Simulation summary

Compound; Symmetry; System; Method; Remark; Result; experiment
Ru3ZrB; Pm-3m, #221; -; HISS+SOC; -; incompressibility 280 GPa; -
InZr2ScC; P4/mmm, #123; -; DFT (r2SCAN); -; "electric field gradient (EFG) Vzz at scandium nuclei -9.50 ×10²¹ V/m²; ηQ(Sc) 0.00; size of the Sc NMR quadrupolar coupling CQ 50.5 MHz; highest zero-field quadrupole resonance frequency of the Sc nuclei 10.8 MHz; electric field gradient (EFG) Vzz at zirconium nuclei -24.4 ×10²¹ V/m²; ηQ(Zr) 0.20"; -
BiBeLi; P6_3mc, #186; -; DFT-PBEsol; doubtful; "average ε∞ 17.09; κ_lat ⊥ c at room temperature 5.700 W/(m·K); directionally averaged long-wavelength refractive index 4.133"; -
AlLa2Mg; P4/mmm, #123; -; DFT (r2SCAN); -; "volumetric mass density 4.613 g/cm3; avg. NN distance rNN 3.337 Å; a-axis length 3.849 Å; c lattice constant 7.996 Å; mean La-site bond distance (CN = 13) 3.549 Å"; -
Bi2WO10Te2; C2/c, #15; -; r2SCAN+rVV10; -; "NN W–O separation 1.77 Å; NN Te–O separation 1.89 Å; NN Bi–O separation 2.25 Å"; -
MnTiN2; Pna21; -; DFT (r2SCAN); -; "maximum local moment m_max 3.72 Bohr magnetons; μ_0M_s 0.00 T; energy gain of the FM state over the most stable alternative spin configuration -197 meV per magnetic atom"; -
omega-phase Nb; -; +1.5% uniaxial strain along [1-100]; PET-OMAD-S (machine-learned potential); -; "strain energy per atom 1.652 meV atom⁻¹; σ_uniaxial (tensile > 0) 1.911 GPa"; -
Ba3ScTa2O9; P-3m1; -; DFT (r2SCAN); -; "per-atom electron population of the occupied Ba(5p) states 5.9; EF-referenced center of mass of the occupied Ba 5p partial DOS -14.29 eV; per-atom electron population of the occupied Sc(3d) states 1.3; EF-referenced center of mass of the occupied Sc 3d partial DOS -5.69 eV; per-atom electron population of the occupied Ta(5d) states 2.5; EF-referenced center of mass of the occupied Ta 5d partial DOS -6.68 eV"; -
BiSnAu2; P-6m2, #187; -; DFT-PBEsol; doubtful: the average over energy may be far from the value at the Fermi level itself, and can even change the other way; density of states within about 0.2 eV of the Fermi energy 0.403 states/eV per atom; -
ULi2S3; C2/m, #12; -; DFT (r2SCAN); -; "μ_0M_s 0.19 T; degree of spin polarisation at the Fermi energy 100 %"; -
PtFe2Ba3O9; P6_3mc, #186; at 600 K; r2SCAN+U; -; "median phonon MFP for thermal transport 6.6 nm; median group speed of heat-conducting phonon modes 2.7 km/s; median phonon scattering time for heat-carrying modes 2.5 ps"; -
GaCu2Se2S; Cc, #9; -; DFT (r2SCAN); -; "size of the S NMR quadrupolar coupling CQ 9.25 MHz; highest zero-field quadrupole resonance frequency of the S nuclei 4.65 MHz"; -
Zr3ScO; Pm-3m, #221; -; DFT (r2SCAN); -; "NN Zr–O separation 2.27 Å; NN Sc–Zr separation 3.22 Å"; -
Ni2In on diamond(110); -; -; DFT (r2SCAN); -; interfacial energy γ 3.94 J/m2; -
SnSr2GeSe5; Cmc2_1, #36; -; r2SCAN+rVV10; -; "shear modulus 20.4 GPa; Young's modulus 52.4 GPa; ν 0.28; volumetric mass density 5.15 g/cm3; bulk modulus B 38.5 GPa; universal elastic anisotropy index 0.80"; -
MnTa3S6; P6322; -; DFT (r2SCAN); -; "C11 217 GPa; C12 60.2 GPa; C13 30.3 GPa; C33 104 GPa; C44 38.6 GPa"; -
Ti5ScN6; C2/m, #12; -; DFT (r2SCAN); -; ΔEf -2.0 eV atom⁻¹; -
PdRh2Mg8; C2/m, #12; -; DFT (r2SCAN); -; "imaginary part of the interband dielectric function at 0.5 eV 59; imaginary part of the interband dielectric function at 0.75 eV 57; imaginary part of the interband dielectric function at 1 eV 33; imaginary part of the interband dielectric function at 1.25 eV 22; imaginary part of the interband dielectric function at 1.5 eV 16; imaginary part of the interband dielectric function at 2 eV 13"; -
Sn7Y3; Cmmm, #65; -; DFT (r2SCAN); -; "bare plasma frequency ωpl 3.99 eV; Fermi velocity vF (rms) 6.90 ×10⁵ m/s; ρ0λ product 23.5 ×10⁻¹⁶ Ω m²; smallest intraband plasma frequency 3.14 eV; ωp,max 4.56 eV; resistivity × MFP along the best axis 19.4 ×10⁻¹⁶ Ω m²"; -
Ca6N3HCl2; P-3m1, #164; -; r2SCAN+rVV10; -; incompressibility 63 GPa; -
Rb2(OH)Br; P21/m; F on O's site, in the growth that favours it most; r2SCAN+rVV10 with HSE06 band edges; -; defect formation enthalpy with the Fermi energy at midgap 1.81 eV; -
PbAt2; P6_3mc, #186; -; r2SCAN shifted to the HSE06 gap + SOC; -; "static refractive index n(0) 3.18; ion-clamped dielectric constant 10.1; real refractive index (589 nm) 3.61; long-wavelength birefringence 0.290; birefringence value (Δn) at λ = 589 nm 0.177; direct-transition absorption onset at α = 1 × 10⁴ cm⁻¹ 0.94 eV"; -
PCl5; C2/m, #12; -; r2SCAN+rVV10 shifted to the HSE06 gap; -; "n (λ = 589 nm, E at 11° to c) 1.90; 589 nm refractive index along an indicatrix axis inclined at 21° to a 1.98; b-axis refractive index at 589 nm 2.03"; PCl5 (tetragonal, P4/n): refractive index 1.674 (single crystal, at 589 nm, in the basal plane)
6H-Ta2Ba4O9; P6_3/m, #176; holes; HSE06 + SOC; The holes are so heavy that they may hop rather than move in bands, which the calculation assumes; "peak relaxation-time-normalized power factor at room temperature 10 ×10¹⁰ W/(m K² s); peak relaxation-time-normalized power factor at 600 K 11 ×10¹⁰ W/(m K² s); peak relaxation-time-normalized power factor at 900 K 12 ×10¹⁰ W/(m K² s)"; -
ZnLa5Si2; I4/mcm, #140; -; DFT (r2SCAN); -; incompressibility 44 GPa; -
Ga2InSb3; Cc, #9; native gallium interstitial (Ga(i)), in the growth that favours it most; r2SCAN+rVV10 with HSE06 band edges; further charges may be stable; "formation energy in the +1 charge state with the Fermi level at the valence band maximum 1.30 eV; formation energy in the 0 charge state with the Fermi level at the valence band maximum 1.94 eV"; -
Pd5Te8Se2; Cm, #8; -; r2SCAN+rVV10; -; "Pd 4d contribution to N(EF) in states per eV per Pd atom 0.30; Te 5s contribution to N(EF) in states per eV per Te atom 0.032; Te 5p contribution to N(EF) in states per eV per Te atom 0.45; Se 4p contribution to N(EF) in states per eV per Se atom 0.43"; -
Cd3MgSeTe3; P3m1, #156; -; HSEsol; -; "elastic stiffness coefficient c13 30.97 GPa; elastic stiffness coefficient c33 73.95 GPa; elastic stiffness coefficient c44 12.15 GPa; VRH Poisson's ratio 0.354; isotropic aggregate VP 3.466 km/s; transverse elastic wave velocity in the polycrystal 1.649 km/s"; -
Fm-3m CaO(100) on Fddd InOF(011); -; -; r2SCAN+rVV10 with HSE06 band edges; -; "valence band discontinuity ΔEv (positive if higher in CaO) 1.44 eV; conduction band discontinuity ΔEc (positive if higher in CaO) 3.61 eV"; -
CaNi2SiAs; I4mm; -; DFT (r2SCAN); -; "electric field gradient (EFG) Vzz at calcium nuclei -0.54 ×10²¹ V/m²; ηQ(Ca) 0.00; size of the Ca NMR quadrupolar coupling CQ 0.537 MHz; highest zero-field quadrupole resonance frequency of the Ca nuclei 0.115 MHz; electric field gradient (EFG) Vzz at nickel nuclei -1.07 ×10²¹ V/m²; ηQ(Ni) 0.41"; -
C18H14ClNO3; P2_1, #4; -; r2SCAN+rVV10 shifted to the HSE06 gap; -; "direct-transition absorption onset at α = 1 × 10⁴ cm⁻¹ 4.38 eV; calculated E_onset − Eg 0.02 eV; direct-transition absorption onset at α = 10 × 10⁴ cm⁻¹ 4.52 eV; optical absorption coefficient for vertical transitions at a wavelength of 589 nm 0.00 per μm; ideal solar cell efficiency η (thickness L = 0.5 μm, direct absorption) 0.0 %"; -
Ti4Ca4GeSi3O20; P1, #1; -; DFT (r2SCAN); -; "powder SHG coefficient 1.66 pm/V; largest nonlinear optical coefficient d with fundamental and second harmonic polarised in the same direction 3.44 pm/V; Miller coefficient 0.053 pm/V"; -